DFT results

Crystal & Symmetry & Theory & Log moment slope with log volume & Hydrostatic bulk modulus [GPa] \\
\hline
Mn2CoPt & P4/mmm & r²SCAN & 0.25 & 185 \\